Calculated properties

| Compound | Space group | Functional | Barrier height for polarisation switching, upper bound [meV per atom] | Upper bound to the double-well depth of the polar distortion [meV per atom] | Upper limit on the intrinsic ferroelectric switching field Esw [MV/cm] | Energy of the nonpolar reference structure relative to the polar phase [meV per atom] |
|---|---|---|---|---|---|---|
| GaAl₃N₄ | Cm | DFT (r2SCAN) | 404 | 264 | 161 | 264 |